Calculated properties

r²SCAN predicts that NiWS4 (nickel tungsten sulfide) (#13) has a mean distance between the sulfur site and the 3 closest atoms of 2.335 Å.